Calculated properties

- n = 3 Ruddlesden–Popper Sr4Ti3O10: G0W0 with the Bethe-Salpeter equation (from r2SCAN) lowest direct excitonic transition energy from G₀W₀ and the Bethe–Salpeter equation 3.80 eV, binding energy of the lowest-lying singlet exciton with one-shot GW energies 0.30 eV
- α-quartz-type BPO4: G0W0 with the Bethe-Salpeter equation (from r2SCAN) lowest direct excitonic transition energy from G₀W₀ and the Bethe–Salpeter equation 10.16 eV, calculated exciton binding energy included in the optical gap 1.05 eV
- cubic Cs1 F6 In1 Si1 (space group F-43m): G0W0 with the Bethe-Salpeter equation (from r2SCAN) lowest direct excitonic transition energy from G₀W₀ and the Bethe–Salpeter equation 7.01 eV, calculated exciton binding energy included in the optical gap 1.56 eV
- cubic Ag1 Cl4 Na3 (space group Pm-3m): G0W0 with the Bethe-Salpeter equation (from r2SCAN) lowest direct excitonic transition energy from G₀W₀ and the Bethe–Salpeter equation 5.03 eV, calculated exciton binding energy included in the optical gap 1.46 eV